DFT (r2SCAN) predicts that HBO2 [Pna2_1, orthorhombic] has a M_tot of 0.00 μB per formula unit.